- Rb2Ca2USe6 (rubidium calcium uranium selenide) (space group #12): r²SCAN+rVV10 shifted to the HSE06 gap refractive index n for 589 nm light polarised almost normal to the a–b plane 2.34, n (λ = 589 nm, E at 5° to a) 2.56, refractive index at 589 nm for light polarized along b 2.60
- BPON2 (space group #9): r2SCAN bulk modulus K 183 GPa
- V-Zn compound V3Zn4 (space group #191): r²SCAN+SOC formation energy per atom 0.16 eV per atom
- Mg-Co-Ni compound MgCoNi (space group #38): r2SCAN volume 13.0 Å^3/atom
- Zn4Ta2O9 (zinc tantalum oxide) (space group #165): r2SCAN avg. on-site spring constant k of Zn 133 N/m, avg. on-site spring constant k of Ta 562 N/m, avg. on-site spring constant k of O 216 N/m
- Ca2Ni3AgAs4 (calcium nickel silver arsenide) (space group #115): r2SCAN real dielectric function ε1(633 nm) -5.3, ε2 at 633 nm 8.1
- amorphous Ga2O3, La on Ga's site, mean over sites: r2SCAN (remark: the same calculation in HSE06 failed its lab check; a learned potential made the glass) transition level ε(+1/0) measured from the VBM 0.22 eV
- InAlO3 (indium aluminum oxide) (space group #160), -3.6% biaxial strain parallel to (11-20): HSE06+BSE n_BSE(589 nm) 1.961
- Rb2In2As2O (space group #12): r²SCAN+rVV10 formation energy per atom -0.93 eV per atom
- β-silicon nitride, carbon–titanium defect pair (C(N)–Ti(Si)): HSE06 binding energy for (C(N)–Ti(Si))^{+1} from C(N)^{+1} + Ti(Si)^{0} (positive means attraction) -0.26 eV, binding energy for (C(N)–Ti(Si))^{0} from C(N)^{0} + Ti(Si)^{0} (positive means attraction) -0.39 eV, binding energy for (C(N)–Ti(Si))^{-1} from C(N)^{-1} + Ti(Si)^{0} (positive means attraction) 0.05 eV, binding energy for (C(N)–Ti(Si))^{-2} from C(N)^{-1} + Ti(Si)^{-1} (positive means attraction) -1.17 eV
- α-cobalt (space group #194): PBEsol+DMFT maximum dynamically screened moment of a d shell in the paramagnetic state 0.623 μ_B, largest unscreened (instantaneous) d-shell local moment 1.577 μ_B, quasiparticle mass renormalisation 1.977
- Cs-K-Bi compound Cs2KBi (space group #194): r²SCAN+rVV10 volume 51.6 Å^3/atom